r2SCAN+rVV10 gives Ge3AsP2 (C2/m, monoclinic) a nearest neighbours (Ge–P) of 2.34 Å and a nearest neighbours (Ge–As) of 2.44 Å. r²SCAN gives BeCr2S4 (Fd-3m) a nearest neighbours (Be–S) of 2.14 Å and a nearest neighbours (Cr–S) of 2.40 Å. r²SCAN gives HoAlGe (Cmcm, orthorhombic) a nearest neighbours (Al–Ge) of 2.70 Å and a nearest neighbours (Ho–Ge) of 2.92 Å. r²SCAN predicts that HfZr4Ag (P4/mmm, tetragonal) has a nearest neighbours (Zr–Ag) of 3.03 Å, a nearest neighbours (Zr–Zr) of 3.17 Å and a nearest neighbours (Hf–Zr) of 3.18 Å. r2SCAN+rVV10 gives Ba2CrTe3 (Pnma) a nearest neighbours (Cr–Te) of 2.70 Å and a nearest neighbours (Ba–Te) of 3.42 Å. r2SCAN+U gives La2ZnFeO6 (R-3, rhombohedral) a nearest neighbours (Fe–O) of 1.94 Å, a nearest neighbours (Zn–O) of 2.04 Å and a nearest neighbours (La–O) of 2.43 Å. r2SCAN+rVV10 gives C2H8Cl2N4O2Zn (P-1, triclinic) a nearest neighbours (N–H) of 1.01 Å, a nearest neighbours (C–O) of 1.27 Å, a nearest neighbours (Zn–O) of 1.94 Å and a nearest neighbours (Zn–Cl) of 2.22 Å. r²SCAN gives Y6Ag5Au (Cmmm, orthorhombic) a nearest neighbours (Y–Ag) of 3.09 Å and a nearest neighbours (Y–Au) of 3.11 Å. r²SCAN predicts that Ba2LuRhO6 (Fm-3m, cubic) has a nearest neighbours (Rh–O) of 1.96 Å, a nearest neighbours (Lu–O) of 2.17 Å and a nearest neighbours (Ba–O) of 2.92 Å. r2SCAN+rVV10 predicts that RbLa2AuS4 (Cmcm, orthorhombic) has a nearest neighbours (Au–S) of 2.51 Å, a nearest neighbours (La–S) of 2.87 Å and a nearest neighbours (Rb–S) of 3.25 Å. r2SCAN+rVV10 gives MgGeBr4 (C2/m) a nearest neighbours (Mg–Br) of 2.68 Å and a nearest neighbours (Ge–Br) of 2.80 Å. r2SCAN+rVV10 gives C11H17N5O (P-1, triclinic) a nearest neighbours (H–N) of 1.03 Å, a nearest neighbours (C–H) of 1.09 Å, a nearest neighbours (C–O) of 1.24 Å, a nearest neighbours (N–N) of 1.29 Å and a nearest neighbours (C–N) of 1.32 Å. r²SCAN predicts that Cs3RbZn2Sn2 (Pm, monoclinic) has a nearest neighbours (Zn–Sn) of 2.57 Å, a nearest neighbours (Rb–Zn) of 3.85 Å and a nearest neighbours (Cs–Zn) of 3.86 Å. r2SCAN+rVV10 predicts that CuCl5 (P2/m, monoclinic) has a nearest neighbours (Cl–Cl) of 2.22 Å and a nearest neighbours (Cu–Cl) of 2.24 Å. r²SCAN gives ReBe22 (Fd-3m, cubic) a nearest neighbours (Be–Be) of 2.03 Å and a nearest neighbours (Re–Be) of 2.49 Å. r2SCAN+rVV10 predicts that TaPtTe2 (P21/c, monoclinic) has a nearest neighbours (Pt–Te) of 2.62 Å and a nearest neighbours (Ta–Te) of 2.80 Å. r²SCAN predicts that Sc2AsTe (R-3m, rhombohedral) has a nearest neighbours (Sc–As) of 2.71 Å and a nearest neighbours (Sc–Te) of 2.99 Å. r²SCAN predicts that Sr12Ag5In (Immm) has a nearest neighbours (Ag–Ag) of 2.86 Å, a nearest neighbours (Sr–Ag) of 3.25 Å and a nearest neighbours (Sr–In) of 3.65 Å. r²SCAN predicts that Ba2LaTaO6 (R-3) has a nearest neighbours (Ta–O) of 2.00 Å, a nearest neighbours (La–O) of 2.39 Å and a nearest neighbours (Ba–O) of 2.72 Å. r2SCAN+rVV10 gives Hg3GeS2F6 (P-3m1) a nearest neighbours (Ge–F) of 1.80 Å and a nearest neighbours (Hg–S) of 2.36 Å. r²SCAN predicts that AgPaVS4 (Imma) has a nearest neighbours (Ag–S) of 2.49 Å, a nearest neighbours (V–S) of 2.51 Å and a nearest neighbours (Pa–S) of 2.62 Å. r²SCAN gives LaPtZn2Ge (Imm2, orthorhombic) a nearest neighbours (Zn–Ge) of 2.49 Å, a nearest neighbours (Pt–Ge) of 2.53 Å, a nearest neighbours (Zn–Zn) of 2.53 Å and a nearest neighbours (La–Ge) of 3.29 Å. r2SCAN+rVV10 predicts that InSbSe4 (P2/m, monoclinic) has a nearest neighbours (Sb–Se) of 2.68 Å and a nearest neighbours (In–Se) of 2.74 Å. r²SCAN predicts that Ca2ScPt7Si3 (I-4m2) has a nearest neighbours (Pt–Si) of 2.35 Å, a nearest neighbours (Pt–Pt) of 2.86 Å, a nearest neighbours (Sc–Pt) of 2.86 Å and a nearest neighbours (Ca–Pt) of 3.09 Å.